First-principles data

According to r2SCAN+rVV10, MgGa2SiAs4 (I-4) has a unit-cell volume of 366.2 Å³ and a number of atoms in the cell of 16. At the r2SCAN+rVV10 level, Mg2ZnO3 (Immm) shows a unit-cell volume of 112.4 Å³ and a number of formula units Z of 2. At the r2SCAN+rVV10 level, scandium(III) selenide (Ia-3) shows a unit-cell volume of 1950 Å³ and a number of formula units Z of 16. According to r2SCAN+rVV10, IrPSe (P213) has a unit-cell volume (Z = 4) of 196.6 Å³. According to r2SCAN+rVV10, CsRbCl2F2 (I4mm) has a unit-cell volume (12 atoms) of 312.0 Å³. At the PBE level, copper manganese tin sulfide (I-4) shows a unit-cell volume of 332.4 Å³ and a number of atoms in the cell of 16. According to LDA, B2 MgAu (Pm-3m) has a unit-cell volume of 33.46 Å³, a number of formula units Z of 1 and a volume per atom of 16.73 Å³. According to PET-OMat-S (machine-learned potential), niobium diphosphide (C2/m) has a unit-cell volume of 196.1 Å³ and a number of atoms in the cell of 12. According to BLYP, theta-Fe4Al13 (C2/m) has a unit-cell volume (102 atoms) of 1514 Å³. At the HSE06 level, Co2NiAl4 (R-3m) shows a unit-cell volume (hexagonal axes, 21 atoms) of 263.7 Å³. According to PBEsol, ordered Mg0.4Cd0.6O (Cm) has a unit-cell volume of 286.9 Å³ and a number of atoms in the cell of 20. According to mBEEF, GeSi4C4Sn (I-4) has a unit-cell volume of 260.3 Å³ and a number of formula units Z of 2. At the LDA level, theta-aluminium oxide shows a unit-cell volume of 185.1 Å³ and a number of atoms in the cell of 20. According to r2SCAN, ordered Mg0.75Cd0.25O (Pm-3m) has a unit-cell volume of 84.76 Å³ and a number of atoms in the cell of 8. At the PBE level, gadolinium monoxide (Fm-3m) shows a unit-cell volume of 118.0 Å³ and a number of atoms in the cell of 8. At the vdW-DF3-opt2 level, mercury(II) amidochloride (Pmma) shows a unit-cell volume (10 atoms) of 150.9 Å³ and a volume per atom of 15.09 Å³.